Si0.65625Ge0.28125Sn0.0625/Si1−xGex (x = 0.5) heterostructure, coherently strained to (110)-oriented Ge by HSE06+SOC → CBO (Si0.5Ge0.5 − Si0.65625Ge0.28125Sn0.0625) 0.068 eV, VBO (Si0.65625Ge0.28125Sn0.0625 − Si0.5Ge0.5) -0.056 eV, theoretical E_g(Si0.65625Ge0.28125Sn0.0625) 0.882 eV, theoretical E_g(Si0.5Ge0.5) 0.893 eV